L12 CuPt₃ (Pm3̄m) | PET-OMAD-S (machine-learned potential) | polycrystalline shear wave velocity: 1.973 km s⁻¹ | θ_D from the mean sound velocity: 273.3 K